Task: estimate the DFT-r2SCAN result for Ti3AuC [No. 63].
Answer: D(EF) 0.64 per eV per atom

Q: What does DFT-r2SCAN give for IrCuGa [No. 187]?
A: The D(EF) is 0.31 per eV per atom.

Task: estimate the DFT-r2SCAN result for LaAgAuGe2 [No. 119].
Answer: D(EF) 0.26 per eV per atom

Task: estimate the DFT-r2SCAN result for TmCd2 [No. 191].
Answer: D(EF) 0.61 per eV per atom